Simulation summary

## I4/mmm Pt2Si(112) on Fm-3m CdO(100)
r2SCAN+rVV10 results
remark: this method failed a lab check: work of separation
work of separation: 1.62 J/m²